DFT results

At the r²SCAN+rVV10 level, monoclinic Y4La3Te8 in C2/m, monoclinic shows a cell volume of 989.7 Å³ and a number of formula units Z of 2.

According to MACE-MPA-0 (machine-learned potential), Cs4Bi3Cl3 in Cm has a cell volume (20 atoms) of 1009 Å³.

According to PET-MAD-S 1.6 (machine-learned potential), Ca4N2HCl in R-3m has a cell volume (hexagonal axes) of 419.2 Å³ and a number of formula units Z of 3.

At the PET-OMat-S (machine-learned potential) level, EuLaPd2Sb2 in P-3m1 shows a cell volume of 153.9 Å³ and a number of atoms in the cell of 6.

At the PBE+U level, rhombohedral Mn3InZn2O8 in R-3m, rhombohedral shows a cell volume (hexagonal axes, Z = 3) of 491.8 Å³ and a volume per atom of 11.71 Å³.

According to PBEsol, HfZrCS in P-6m2 has a cell volume (Z = 2) of 118.1 Å³ and a volume per atom of 14.76 Å³.

According to optPBE-vdW, orthorhombic YC2 in Fmmm, orthorhombic has a cell volume of 168.8 Å³ and a number of atoms in the cell of 12.

According to r2SCAN, hexagonal AuPt3 in P-6m2, hexagonal has a cell volume (Z = 1) of 63.41 Å³.

At the AM05 level, tetragonal PdNbTa in P4/nmm, tetragonal shows a cell volume (Z = 2) of 99.17 Å³.

According to r2SCAN, orthorhombic IrScB4 in Immm, orthorhombic has a cell volume of 111.1 Å³ and a number of atoms in the cell of 12.

According to r²SCAN+rVV10, trigonal Sc2N in P-3m1, trigonal has a cell volume (3 atoms) of 48.47 Å³.

At the r2SCAN level, CaAg5In7 in Imm2 shows a cell volume of 568.4 Å³, a number of atoms in the cell of 26 and a volume per atom of 21.86 Å³.